First-principles data

## orthorhombic Au2U (No. 65), +3% (001) biaxial strain
DFT-PBEsol results
first-shell Au bond distance (max.): 3.195 angstrom
perpendicular strain ε⊥ along the (001) normal: -2.272 %